DFT results

divanadium pentoxide (P-1); optB86b-vdW; cell volume (Z = 2) 180.0 Å³; volume per atom 12.86 Å³
BaGaON (Pbca); r2SCAN; cell volume (64 atoms) 1026 Å³
WCo7 (Fm-3m); r2SCAN; cell volume (Z = 4) 356.2 Å³
hcp Rh (P63/mmc); rMS-RPBEl; cell volume 27.48 Å³; number of atoms in the cell 2
Cs2Ca2PAs (P4mm); B1WC; cell volume (6 atoms) 208.2 Å³
Ta2NbGe6 (C222); PBEsol; cell volume (Z = 2) 284.9 Å³
AgTeSe2 (Pmn21); r2SCAN+rVV10; cell volume (Z = 2) 213.6 Å³
In3AsTe3 (R3m); r2SCAN+rVV10; cell volume (hexagonal axes, Z = 3) 703.1 Å³
Mo3TiC2Ge2 (P3m1); vdW-DF2; cell volume (Z = 1) 115.2 Å³
BaAu3Al2 (Cmcm); r2SCAN; cell volume (24 atoms) 521.8 Å³
AlGa3P2As2 (R3m); LDA; cell volume (hexagonal axes) 507.7 Å³; number of atoms in the cell 24; volume per atom 21.15 Å³
BiGaRh2S6 (P21/m); r2SCAN; cell volume 400.6 Å³; number of formula units Z 2; volume per atom 20.03 Å³
titanium disilicide (P6422); PBE; cell volume 127.7 Å³; number of atoms in the cell 9; volume per atom 14.19 Å³
HfZr3N4 (C2/m); PBEsol; cell volume 374.3 Å³; number of formula units Z 4
Mn3Co4Ga (I4/mmm); PBEsol; cell volume 355.9 Å³; number of formula units Z 4; volume per atom 11.12 Å³
ZrTaC2 (P4/mmm); SevenNet-l3i5 (machine-learned potential); cell volume (Z = 1) 48.36 Å³
CaAg2WS4 (Pca21); r2SCAN; cell volume 1373 Å³; number of atoms in the cell 64
HfPt2Se3Te3 (Cm); rVV10; cell volume 469.7 Å³; number of formula units Z 2
Ag4Sn (R-3m); PBEsol; cell volume (hexagonal axes) 275.1 Å³; number of formula units Z 3
Ag22Cu8TiTa8MoTe40 (P-4); r2SCAN; cell volume (Z = 1) 2496 Å³
CrAsS4 (C2/m); r2SCAN+rVV10; cell volume 231.0 Å³; number of atoms in the cell 12; volume per atom 19.25 Å³
InAl2NSb2 (Cm); LDA; cell volume 262.0 Å³; number of formula units Z 2; volume per atom 21.83 Å³
LaCe3Th2P6 (C2/m); r2SCAN+rVV10; cell volume (24 atoms) 620.4 Å³
rock-salt lead monotelluride (Fm-3m); PBE; cell volume 281.6 Å³; number of formula units Z 4